compound, symmetry, functional, remark, result
Y2Bi12O14(TeO3)4Te2S, Fmm2, r2SCAN+rVV10, -, magnetic moment per formula unit 0.00 μB
SrMn2Te3, P-3m1, mTASK, not the ground state, M_tot 10.00 μB per formula unit
La3VC3, Cmcm, r2SCAN, -, total spin moment 0.00 μB/formula unit
CoAuZn2, P4/mmm, r2SCAN+rVV10, other calculations of this phase find no net moment, total magnetic moment 1.11 μB per formula unit
Ag2GaBS4, I-4, r2SCANh, -, M_tot 0.00 μB per formula unit
CsKAgNbS4, Fdd2, r2SCAN+rVV10, -, total magnetic moment per formula unit 0.00 μ_B
PaGeSb, P4/nmm, PBEsol, -, magnetic moment per formula unit 0.00 μB
Co7Mn2Se8, I-4m2, r2SCAN, -, magnetic moment 9.00 μB per formula unit
Cu3AsS4, P-43m, r2SCAN, -, magnetic moment 0.00 μB per formula unit
Cu2NiSnS4, I-42m, PBE, another spin order may be lower, total spin moment 0.97 μB per formula unit
CuSn2ZnO4, P4/nmm, rVV10, -, total spin moment 0.17 μB per formula unit
Na4Pt7Ga6, Im-3m, r2SCAN, -, total magnetic moment per formula unit 0.00 μB
K2LiAlH6, R-3m, r2SCAN, -, magnetic moment per formula unit 0.00 μB
CuAl3PN5, I-42m, r2SCAN+rVV10, -, total magnetic moment per formula unit 0.00 μB
Ti2Fe3Co4Si3, P-3m1, r2SCAN, -, total magnetic moment per formula unit 8.00 μB
Cs6TiCrO7, Pc, r2SCAN, another spin order may be lower, magnetic moment 2.00 μB per formula unit
FeCo4Mn, P6/mmm, PBEsol, doubtful; another spin order may be lower, magnetic moment 3.92 μB/formula unit
Rb2Tl3PuO6, C2/m, r2SCAN+U, -, magnetic moment per formula unit 0.00 μB
BaCa3Ti4O12, I4mm, r2SCANh, -, magnetic moment per formula unit 0.00 μB
BaY2AcSbTe3, P4/mmm, r2SCAN+rVV10, -, magnetic moment per formula unit 0.00 μB
MgAl2Te4, R3m, vdW-DF3-opt2, -, total spin moment 0.00 μB/formula unit
Rb2LiBr3, Cmcm, r2SCAN+rVV10, -, total magnetic moment per formula unit 0.00 μ_B
LaRuCuSn2, P4/nmm, r2SCAN, -, magnetic moment 0.00 μB/formula unit
KMnBi, P4/nmm, r2SCAN, -, net magnetic moment 0.00 μB/formula unit
BaSm2CoO5, Immm, r2SCAN+U, 4f moments left out, M_tot 0.00 μB per formula unit
YFe2Ge2, I4/mmm, revTPSS, -, net moment per formula unit 0.00 μB
Rb2Ce2USe6, C2/m, r2SCAN+rVV10, -, total magnetic moment 4.00 μB per formula unit
TlAg2RhO4, P-31m, HSE06, -, magnetic moment 0.00 μB per formula unit
UCo2, Fd-3m, optB86b-vdW, -, total spin moment per formula unit 0.70 μB
Mn3PO7, R3m, HSE06, another spin order may be lower, net moment per formula unit 12.00 μB
Sr3OsO6, P21/c, PBE, -, total magnetic moment per formula unit 0.00 μ_B
LiAl2O4, Fd-3m, r2SCAN, -, total magnetic moment per formula unit 1.00 μB